First-principles data

| crystal | space group | method | remark | total magnetic moment [μB/formula unit] |
|---|---|---|---|---|
| Ge3Te5S | #9 | r2SCAN | - | 0.00 |
| ThVN3 | #160 | r2SCAN | - | 0.00 |
| K3W2Cl9 | P63/m | r2SCAN+U+rVV10 | - | 0.00 |
| Mn3Ru3Sn2 | #99 | r2SCAN | another spin order may be lower | 11.58 |
| Cu3Au-type MnPd3 | - | PBE | other calculations of this phase find no net moment | 4.55 |
| Mo2Fe | #69 | PBE | another spin order may be lower | 2.14 |
| Sr4CrMo2O12 | #1 | r2SCAN | another spin order may be lower | 1.99 |
| BeV2O6 | #5 | r2SCAN | - | 0.00 |
| NaSbS2 | Fdd2 | r2SCAN+rVV10 | - | 0.00 |
| Mg2MnPBr3 | #25 | r2SCAN | - | 0.00 |
| CuScO3 | #148 | r2SCAN | - | 0.00 |
| LaCdSbO | #129 | r2SCAN+rVV10 | - | 0.00 |